First-principles data

Compound; Space group; System; Method; Remark; Result
Pd2Cu2InSn; I4mm; -; HISS; -; calculated band-gap energy 0.00 eV
Li₂In₂SiS₆; Cc, No. 9; n-type conduction; r²SCAN with spin–orbit coupling; -; "thermoelectric power at 300 K and a carrier density of 1e+18 cm⁻³ -383 μV K⁻¹; thermoelectric power at 300 K and a carrier density of 1e+19 cm⁻³ -195 μV K⁻¹; thermoelectric power at 300 K and a carrier density of 1e+20 cm⁻³ -63 μV K⁻¹"
F4̄3m cadmium sulfide (100) deposited on P4̄m2 AlInP₂(001) [zincblende (100)], fit 4; -; -; r²SCAN+rVV10 with HSE06 band edges; not checked against measurements; "valence band offset of CdS with respect to AlInP₂ -0.60 eV; conduction band offset of CdS with respect to AlInP₂ -0.68 eV"
luzonite-type In₀.₂₅Ga₀.₇₅As; -; temperature: 600 K; r²SCAN+rVV10; -; "frequency below which phonons contribute 50% of κL 46 cm⁻¹; frequency below which phonons contribute 90% of κL 119 cm⁻¹"